Calculated properties

ZnAs in Pbca was studied in optB86b-vdW, where its cell volume V (16 atoms) equals 313.1 Å³. Ti2FeSn3 in Cmmm was studied in DFT (PBEsol) (remark: not the ground state), where its unit-cell volume equals 241.9 Å³, its number of atoms in the cell equals 12 and its volume per atom equals 20.16 Å³. CuAu-ordered copper gallium sulfide in P-4m2, #115 was studied in DFT-LDA, where its unit cell volume equals 70.72 Å³ and its number of formula units Z equals 1. lead(II) hydroxide in Fdd2, #43 was studied in r2SCAN+rVV10, where its unit cell volume equals 501.2 Å³ and its number of formula units Z equals 8. Within PET-OMat-S (machine-learned potential), MoAl$_2$Cu in Pmmm, #47 is found to have a unit cell volume (4 atoms) of 57.75 Å³. SmTaO4 in I41/amd was studied in DFT (PBE), where its cell volume V equals 376.8 Å³ and its number of formula units Z equals 4. Within DFT-LDA, 1T-niobium ditelluride is found to have a volume of the conventional unit cell of 74.57 Å³, a number of formula units Z of 1 and a volume per atom of 24.86 Å³. Within GFN1-xTB (tight binding), GeSi7 in C2/m is found to have a cell volume V of 712.5 Å³ and a number of atoms in the cell of 32. Sr$_3$SiO$_3$ in I-42m, #121 was studied in DFT (r2SCAN), where its unit-cell volume (Z = 4) equals 517.2 Å³. Cu2AgZn in P4/mmm was studied in DFT (PBEsol), where its unit cell volume (4 atoms) equals 52.76 Å³. Within hybrid DFT (HSE06), hexagonal yttrium oxysulphide in P-3m1, #164 is found to have a unit cell volume (5 atoms) of 81.60 Å³ and a volume per atom of 16.32 Å³. Within PET-MAD-S 1.6 (machine-learned potential), ordered Na$_2$AgSb$_{0.5}$As$_{0.5}$ in Amm2, #38 is found to have a cell volume (16 atoms) of 391.2 Å³ and a volume per atom of 24.45 Å³. Mn2FeAl3 in P4/mmm was studied in DFT (r2SCAN), where its unit cell volume equals 79.56 Å³, its number of formula units Z equals 1 and its volume per atom equals 13.26 Å³. Cd$_6$S$_5$Se in P3m1, #156 was studied in DFT (PBEsol), where its unit cell volume (Z = 1) equals 304.3 Å³. Within DFT (r2SCAN), Ta4Tc in R-3m is found to have a unit cell volume (hexagonal axes, 15 atoms) of 256.5 Å³. Within DFT (r2SCAN), Cd$_2$Hf$_3$O$_8$ in C2/m, #12 is found to have a volume of the conventional unit cell (26 atoms) of 362.4 Å³. Within DFT (r2SCAN), In$_4$P$_2$AsSb in I-42m, #121 is found to have a volume of the conventional unit cell of 915.7 Å³ and a number of formula units Z of 4. Within LAK, cubic yttria in Ia-3, #206 is found to have a cell volume V of 1225 Å³ and a number of atoms in the cell of 80. Within PET-OMat-S (machine-learned potential), Ti$_2$NbAl$_5$ in I4/mmm, #139 is found to have a cell volume V of 257.5 Å³, a number of atoms in the cell of 16 and a volume per atom of 16.10 Å³. Mg$_3$La in P6$_3$/mmc, #194 was studied in r2SCAN+SOC, where its unit-cell volume equals 220.6 Å³ and its number of formula units Z equals 2. BaCu$_4$P$_2$ in R-3m, #166 was studied in r2SCAN+SOC, where its volume of the conventional unit cell (hexagonal axes) equals 348.6 Å³ and its number of atoms in the cell equals 21. Within r2SCAN+U, sodium manganese trifluoride in R3m, #160 is found to have a unit-cell volume (hexagonal axes) of 212.6 Å³ and a number of atoms in the cell of 15. Within DFT (r2SCAN), Ga7P5As2 in R3m is found to have a conventional cell volume (hexagonal axes) of 879.5 Å³ and a number of atoms in the cell of 42. Within hybrid DFT (HSE06), MnPt$_8$ in I4/mmm, #139 (remark: doubtful) is found to have a cell volume V (Z = 2) of 272.2 Å³ and a volume per atom of 15.12 Å³. Within DFT (r2SCAN), ulexite (NaCaB$_5$O$_6$(OH)$_6$·5H$_2$O) is found to have a unit cell volume of 668.8 Å³, a number of atoms in the cell of 80 and a volume per atom of 8.360 Å³. Within DFT (r2SCAN), FeSbSe in P2$_1$/c, #14 is found to have a conventional cell volume (Z = 4) of 215.8 Å³. Within DFT (r2SCAN), La$_3$Al$_2$Ge$_4$ in C2/m, #12 is found to have a cell volume (Z = 2) of 428.4 Å³. Li2AgAsS4 in I-42m was studied in DFT (r2SCAN), where its volume of the unit cell equals 333.5 Å³, its number of atoms in the cell equals 16 and its volume per atom equals 20.84 Å³. Within AM05, Ca$_3$ZnO$_4$ in Cmmm, #65 is found to have a cell volume (16 atoms) of 202.9 Å³. Fe$_5$Zn$_4$Si in P4/mmm, #123 was studied in DFT (PBEsol), where its volume of the unit cell (Z = 1) equals 117.1 Å³ and its volume per atom equals 11.71 Å³. NiPd$_2$O$_3$ in Pnma, #62 was studied in r2SCAN+U, where its volume of the conventional unit cell equals 281.5 Å³ and its number of atoms in the cell equals 24. Within r2SCAN+U+rVV10, NiGe(OH)$_6$ in R3, #146 is found to have a conventional cell volume (hexagonal axes, Z = 3) of 303.7 Å³.